{"formula": "monoclinic CaCu2As2", "sg": "C2/m, monoclinic", "xc": "r2SCAN", "conventional cell volume (10 atoms) [Å³]": 177.3}